Within DFT (r2SCAN), Sc₆AuZn₃ (P2₁/m) is found to have a Sc 3d projected DOS at the Fermi level (states/eV per Sc atom) of 0.79, an Au 5d projected DOS at the Fermi level (states/eV per Au atom) of 0.047 and a Zn 3d projected DOS at the Fermi level (states/eV per Zn atom) of 0.016.
Au₂SbP₂ (C2/m) was studied in DFT (r2SCAN), where its Au 5d projected DOS at the Fermi level (states/eV per Au atom) equals 0.009, its Sb 5s projected DOS at the Fermi level (states/eV per Sb atom) equals 0.005, its Sb 5p projected DOS at the Fermi level (states/eV per Sb atom) equals 0.015 and its P 3p projected DOS at the Fermi level (states/eV per P atom) equals 0.017.
Within DFT (r2SCAN), MgPt₇Bi₂P₂ (I4/mmm) is found to have a Pt 5d projected DOS at the Fermi level (states/eV per Pt atom) of 0.30, a Bi 6s projected DOS at the Fermi level (states/eV per Bi atom) of 0.049, a Bi 6p projected DOS at the Fermi level (states/eV per Bi atom) of 0.52 and a P 3p projected DOS at the Fermi level (states/eV per P atom) of 0.46.
Within DFT (r2SCAN), YRh₄Si₂ (Pnma) is found to have an Y 4d projected DOS at the Fermi level (states/eV per Y atom) of 0.22, a Rh 4d projected DOS at the Fermi level (states/eV per Rh atom) of 0.42 and a Si 3p projected DOS at the Fermi level (states/eV per Si atom) of 0.16.
Within DFT (r2SCAN), Mg8In (I4/mmm) is found to have an In 5s projected DOS at the Fermi level (states/eV per In atom) of 0.043 and an In 5p projected DOS at the Fermi level (states/eV per In atom) of 0.45.
PtSb (P2₁/m) was studied in DFT (r2SCAN), where its Pt 5d projected DOS at the Fermi level (states/eV per Pt atom) equals 0.27, its Sb 5s projected DOS at the Fermi level (states/eV per Sb atom) equals 0.081 and its Sb 5p projected DOS at the Fermi level (states/eV per Sb atom) equals 0.41.
Mg₁₃Ga₁₆ (I4̄3m) was studied in DFT (r2SCAN), where its Ga 4s projected DOS at the Fermi level (states/eV per Ga atom) equals 0.13 and its Ga 4p projected DOS at the Fermi level (states/eV per Ga atom) equals 0.35.
Within DFT (r2SCAN), RhZn2In (I4/mmm) is found to have a Rh 4d projected DOS at the Fermi level (states/eV per Rh atom) of 0.42, a Zn 3d projected DOS at the Fermi level (states/eV per Zn atom) of 0.005, an In 5s projected DOS at the Fermi level (states/eV per In atom) of 0.10 and an In 5p projected DOS at the Fermi level (states/eV per In atom) of 0.26.
Within DFT (r2SCAN), La2Au4ZnGa3 (P-4m2) is found to have a La 5d projected DOS at the Fermi level (states/eV per La atom) of 1.04, a La 4f projected DOS at the Fermi level (states/eV per La atom) of 0.10, an Au 5d projected DOS at the Fermi level (states/eV per Au atom) of 0.11, a Zn 3d projected DOS at the Fermi level (states/eV per Zn atom) of 0.009, a Ga 4s projected DOS at the Fermi level (states/eV per Ga atom) of 0.037 and a Ga 4p projected DOS at the Fermi level (states/eV per Ga atom) of 0.56.
Ni₂GaGe₂ (Pmmn) was studied in DFT (r2SCAN), where its Ni 3d projected DOS at the Fermi level (states/eV per Ni atom) equals 0.32, its Ga 4s projected DOS at the Fermi level (states/eV per Ga atom) equals 0.076, its Ga 4p projected DOS at the Fermi level (states/eV per Ga atom) equals 0.13, its Ge 4s projected DOS at the Fermi level (states/eV per Ge atom) equals 0.085 and its Ge 4p projected DOS at the Fermi level (states/eV per Ge atom) equals 0.18.
Within r²SCAN+rVV10, NbSe2 (P63/mmc) is found to have a Nb 4d projected DOS at the Fermi level (states/eV per Nb atom) of 1.07 and a Se 4p projected DOS at the Fermi level (states/eV per Se atom) of 0.18.
Ti₅Mn₄ (P3̄m1) was studied in DFT (r2SCAN), where its Ti 3d projected DOS at the Fermi level (states/eV per Ti atom) equals 0.67 and its Mn 3d projected DOS at the Fermi level (states/eV per Mn atom) equals 0.71.
Within DFT (r2SCAN), Ag₅F (Cm) is found to have an Ag 4d projected DOS at the Fermi level (states/eV per Ag atom) of 0.038 and a F 2p projected DOS at the Fermi level (states/eV per F atom) of 0.091.
Within DFT (r2SCAN), Ca₂Cu₅Ga₅ (Pmmm) is found to have a Ca 3d projected DOS at the Fermi level (states/eV per Ca atom) of 0.43, a Cu 3d projected DOS at the Fermi level (states/eV per Cu atom) of 0.093, a Ga 4s projected DOS at the Fermi level (states/eV per Ga atom) of 0.056 and a Ga 4p projected DOS at the Fermi level (states/eV per Ga atom) of 0.31.
Within DFT (r2SCAN), Sr₂Pd₃Ga₄Sn (P4̄m2) is found to have a Sr 4d projected DOS at the Fermi level (states/eV per Sr atom) of 0.49, a Pd 4d projected DOS at the Fermi level (states/eV per Pd atom) of 0.25, a Ga 4s projected DOS at the Fermi level (states/eV per Ga atom) of 0.056, a Ga 4p projected DOS at the Fermi level (states/eV per Ga atom) of 0.58, a Sn 5s projected DOS at the Fermi level (states/eV per Sn atom) of 0.030 and a Sn 5p projected DOS at the Fermi level (states/eV per Sn atom) of 0.25.
Within DFT (r2SCAN), Fe₂NiRh (I4/mmm) is found to have a Fe 3d projected DOS at the Fermi level (states/eV per Fe atom) of 0.94, a Ni 3d projected DOS at the Fermi level (states/eV per Ni atom) of 0.66 and a Rh 4d projected DOS at the Fermi level (states/eV per Rh atom) of 0.28.